Computed values

- Ca2Ir2B (Immm): r²SCAN imaginary part of the interband dielectric function at 3 eV 14, imaginary part of the interband dielectric function at 5 eV 7.9
- NaCeS2 (R-3m): r²SCAN electron effective mass in the ab plane 6.4 m0, electron effective mass along [001] 5.6 m0
- Co₂Al₉(1 1 0) surface (P2₁/c), ISPIN = 1: r²SCAN surface energy γ 1.5 J m-2
- Mg₂V₃O₈(101̄2) surface (P6₃mc): r²SCAN (remark: may be polar) surface energy γ 1.0 J m-2
- La₃InS₆ (P2₁2₁2): r²SCAN energy spacing of the two uppermost valence bands 0.00 eV
- Sr₂HfSe₄ (Pbam): r2SCAN + SOC energy separation of the spin-split valence bands 0.00 meV, valence-band spin-splitting constant 0.00 eV Å, SOC-induced conduction-band spin splitting 0.00 meV, CB spin-splitting coefficient α 0.00 eV Å
- CaAgPO4 (Cmcm): r²SCAN NN P–O separation 1.53 Å, NN Ca–O separation 2.31 Å, NN Ag–O separation 2.34 Å
- In₄BP₄As (I4̄m2), at 1 GPa: r²SCAN lowest optical phonon frequency at Γ (imaginary shown as negative) 38.99 cm-1
- NbRu₂Ag (P4/mmm): LAK (remark: doubtful: it includes the strain energy of another functional's geometry) E_form 0.2 eV/atom
- BaRuTe (P6̄m2): PET-OMat-S (machine-learned potential) polycrystalline shear modulus in the Voigt-Reuss-Hill approximation 10.89 GPa, Hill Young's modulus EH 30.64 GPa, stiffness matrix element C11 86.91 GPa, stiffness matrix element C12 79.34 GPa, stiffness matrix element C13 30.80 GPa, stiffness matrix element C33 64.00 GPa
- La₂SiO₅ (P2₁/c), vacant Si site (Va_Si), in the growth environment that most promotes this defect: r2SCAN with HSE06 band edges (remark: further charges may be stable) formation energy at the VBM for charge state -3 11.01 eV, formation energy at the VBM for charge state -4 13.68 eV
- dolomite CaMg(CO₃)₂ (R3̄), temp. 300 K: r²SCAN lattice thermal conductivity along the a axis within a single 100 nm grain 6.0 W m⁻¹ K⁻¹, b-axis κph within one 100 nm crystallite 6.0 W m⁻¹ K⁻¹, lattice thermal conductivity along the c axis within a single 100 nm grain 4.7 W m⁻¹ K⁻¹
- Li₂Y₂US₆ (C2/m): r²SCAN electron m* (∥ a) 7.0 m0, electron effective mass along b 14 m0
- Ti₂ZnN (P6₃/mmc): r²SCAN (s11 + s12) at T = 0 K 3.08 1/TPa, s13(0 K) -0.98 1/TPa, s33(0 K) 4.50 1/TPa
- Ba2Ge (Pnma): HSE06 + SOC intrinsic Seebeck coefficient along the c axis at 300 K -123 μV/K
- Ni₂PtMn (P4/mmm): GGA-PBEsol lowest optical phonon frequency at Γ (imaginary shown as negative) 161.9 cm-1
- Ho₂ZrS₅ (Pnma): r²SCAN stiffness coefficient c11 134 GPa, stiffness coefficient c12 69.7 GPa, stiffness coefficient c13 58.6 GPa, stiffness coefficient c22 175 GPa, stiffness coefficient c23 58.5 GPa, stiffness coefficient c33 157 GPa
- NaZn₁₃ (Fm3̄c): r²SCAN partial DOS of Zn 3d states at EF per eV and Zn atom 0.002
- antiperovskite Sr₃SnO (Pm3̄m), uniaxially strained by -1.6% along [001]: GGA-PBEsol volume 26 Å3/atom
- Y₂NiIrZn (Imm2): r²SCAN product of resistivity and electron mean free path along the least favourable axis 30.8 ×10⁻¹⁶ Ω m²
- Li3DySb2 (P-3m1), holes: HSE Seebeck coefficient at 600 K and a carrier concentration of 1e+18 cm⁻³ 6 μV/K, Seebeck coefficient at 600 K and a carrier concentration of 1e+19 cm⁻³ 101 μV/K, Seebeck coefficient at 600 K and a carrier concentration of 1e+20 cm⁻³ 93 μV/K
- HfTaC (F4̄3m): r²SCAN ρ_calc 13.75 g/cm³, energy above the convex hull of competing phases 142 meV per atom, cohesive energy 7.92 eV/atom, N(EF) 0.55 per eV per atom
- YIr (Pnma): r²SCAN real part of the relative permittivity at 633 nm 1.2, imaginary dielectric function ε2(633 nm) 27
- Cs₂HPO₄·2H₂O (P2₁/c): r²SCAN phonon contribution to the Helmholtz free energy (T = 50 K) 155 meV per atom, phonon contribution to the Helmholtz free energy (T = 100 K) 151 meV per atom, phonon contribution to the Helmholtz free energy (T = 200 K) 139 meV per atom, phonon contribution to the Helmholtz free energy (T = 298 K) 121 meV per atom, phonon contribution to the Helmholtz free energy (T = 600 K) 38 meV per atom, phonon contribution to the Helmholtz free energy (T = 1000 K) -116 meV per atom